Calculated properties

Ba$_{4}$Ti$_{2}$O$_{7}$ (#12) by DFT-r2SCAN => crystallographic density D$_{x}$ 5.79 g/cm³, energy above the lowest-energy combination of other phases 45 meV atom⁻¹, E$_{coh}$ per atom 5.93 eV per atom, Fermi-level density of states 0.13 per eV per atom
TiCl3 (R-3c) by rev-vdW-DF2 => crystallographic density D$_{x}$ 2.94 g/cm³, energy above the lowest-energy combination of other phases 72 meV atom⁻¹, Fermi-level density of states 0.96 per eV per atom [observed: TiCl3 (hexagonal): density 2.64 g/cm³ (298 K)]
Ba2OBr2 (Ibam) by r2SCAN+rVV10 => crystallographic density D$_{x}$ 4.83 g/cm³, energy above the lowest-energy combination of other phases -29 meV atom⁻¹, E$_{coh}$ per atom 4.80 eV per atom
GaTaO$_{4}$ (#7) by r2SCAN+rVV10 => crystallographic density D$_{x}$ 8.60 g/cm³, energy above the lowest-energy combination of other phases 27 meV atom⁻¹, E$_{coh}$ per atom 6.51 eV per atom
Cr$_{3}$SeI$_{7}$ (#156) by r2SCAN+rVV10 => crystallographic density D$_{x}$ 5.42 g/cm³, energy above the lowest-energy combination of other phases 31 meV atom⁻¹, E$_{coh}$ per atom 2.83 eV per atom
CsVF$_{4}$ (#123) by r2SCAN+U+rVV10 => crystallographic density D$_{x}$ 4.32 g/cm³, energy above the lowest-energy combination of other phases 14 meV atom⁻¹
RbTlAc$_{2}$Te$_{4}$ (#166) by r2SCAN+rVV10 => crystallographic density D$_{x}$ 6.28 g/cm³, energy above the lowest-energy combination of other phases 10 meV atom⁻¹, E$_{coh}$ per atom 4.14 eV per atom
CuCrVO$_{7}$ (#1) by r2SCAN+U => crystallographic density D$_{x}$ 3.47 g/cm³
Rb$_{2}$C$_{6}$I (#164) by DFT-r2SCAN => crystallographic density D$_{x}$ 3.56 g/cm³, energy above the lowest-energy combination of other phases 49 meV atom⁻¹, E$_{coh}$ per atom 5.76 eV per atom, Fermi-level density of states 0.25 per eV per atom
wolframite-type FeVO4 (P2/c) by r2SCAN+U => crystallographic density D$_{x}$ 4.76 g/cm³, energy above the lowest-energy combination of other phases 26 meV atom⁻¹ [observed: FeVO4 (P-1): density 3650 kg/m³]
Rb$_{3}$AuO (#63) by DFT-r2SCAN => crystallographic density D$_{x}$ 4.84 g/cm³, energy above the lowest-energy combination of other phases 8 meV atom⁻¹, E$_{coh}$ per atom 2.46 eV per atom
Pd$_{2}$CuH$_{2}$ (#139) by DFT-r2SCAN => crystallographic density D$_{x}$ 9.89 g/cm³, energy above the lowest-energy combination of other phases 17 meV atom⁻¹, E$_{coh}$ per atom 3.43 eV per atom, Fermi-level density of states 0.18 per eV per atom
double perovskite La$_{2}$MnFeO$_{6}$ (#14) by DFT-PBE => crystallographic density D$_{x}$ 6.72 g/cm³, E$_{coh}$ per atom 6.11 eV per atom, Fermi-level density of states 0.33 per eV per atom
YAl$_{3}$C$_{3}$ (#194) by DFT-r2SCAN => crystallographic density D$_{x}$ 3.91 g/cm³, energy above the lowest-energy combination of other phases -80 meV atom⁻¹, E$_{coh}$ per atom 5.82 eV per atom
ordered Ba$_{0.5}$Sr$_{0.5}$CO$_{3}$ (#167) by DFT-r2SCAN => crystallographic density D$_{x}$ 3.69 g/cm³, energy above the lowest-energy combination of other phases 55 meV atom⁻¹, E$_{coh}$ per atom 6.01 eV per atom
Sr$_{3}$Hg$_{2}$ (#127) by r2SCAN+rVV10 => crystallographic density D$_{x}$ 6.21 g/cm³, energy above the lowest-energy combination of other phases 11 meV atom⁻¹, E$_{coh}$ per atom 1.94 eV per atom, Fermi-level density of states 0.80 per eV per atom
SrRu$_{2}$As$_{2}$ (#139) by DFT-PBEsol => crystallographic density D$_{x}$ 7.67 g/cm³, Fermi-level density of states 0.33 per eV per atom
ordered Ba$_{0.5}$Sr$_{0.5}$RhSn (#129) by DFT-r2SCAN => crystallographic density D$_{x}$ 6.69 g/cm³, E$_{coh}$ per atom 4.20 eV per atom, Fermi-level density of states 0.79 per eV per atom
Li$_{2}$TiTeO$_{6}$ (#146) by DFT-r2SCAN => crystallographic density D$_{x}$ 4.81 g/cm³, E$_{coh}$ per atom 4.90 eV per atom
AcRu$_{4}$Sb$_{12}$ (#204) by DFT-r2SCAN => crystallographic density D$_{x}$ 8.48 g/cm³, energy above the lowest-energy combination of other phases -42 meV atom⁻¹, E$_{coh}$ per atom 3.91 eV per atom, Fermi-level density of states 0.46 per eV per atom
ordered Cs$_{0.5}$Rb$_{0.5}$TlF$_{2}$ (#139) by DFT-r2SCAN => crystallographic density D$_{x}$ 7.12 g/cm³, energy above the lowest-energy combination of other phases 119 meV atom⁻¹, E$_{coh}$ per atom 3.39 eV per atom
Li$_{8}$OF$_{3}$ (#166) by DFT-PBE => crystallographic density D$_{x}$ 1.40 g/cm³, energy above the lowest-energy combination of other phases 81 meV atom⁻¹, E$_{coh}$ per atom 3.48 eV per atom, Fermi-level density of states 0.13 per eV per atom
orthorhombic SrTlI3 (No. 62) by r2SCAN+rVV10 => crystallographic density D$_{x}$ 5.59 g/cm³, energy above the lowest-energy combination of other phases 8 meV atom⁻¹, E$_{coh}$ per atom 3.19 eV per atom
ZnAl$_{2}$Te$_{4}$ (#82) by DFT-r2SCAN => crystallographic density D$_{x}$ 4.81 g/cm³, energy above the lowest-energy combination of other phases -15 meV atom⁻¹, E$_{coh}$ per atom 3.11 eV per atom [observed: density 4.95 g/cm³ (defect chalcopyrite, structure uncertain)]